First-principles data

α-ZnP2O6 (C2/c) by DFT-r2SCAN => constant-volume specific heat capacity at 298 K 0.636 J/(g K)
PdTe2O5 (C2/c, #15) by r2SCAN+rVV10 => constant-volume specific heat capacity at 298 K 0.356 J/(g K)
Na2S2O7 (P-1, #2) by DFT-r2SCAN => constant-volume specific heat capacity at 298 K 0.828 J/(g K)
SrTi4(AsO4)6 (R-3) by DFT-r2SCAN => constant-volume specific heat capacity at 298 K 0.562 J/(g K)
Mg5ZnO6 (C2/m, #12) by DFT-r2SCAN => constant-volume specific heat capacity at 298 K 0.797 J/(g K)
Ba(BF4)2 (C2/m, #12) by DFT-r2SCAN => constant-volume specific heat capacity at 298 K 0.616 J/(g K)
CaGa2As2O7 (R32, #155) by DFT-r2SCAN => constant-volume specific heat capacity at 298 K 0.516 J/(g K)
SrCa2S3 (Immm) by DFT-r2SCAN => constant-volume specific heat capacity at 298 K 0.528 J/(g K)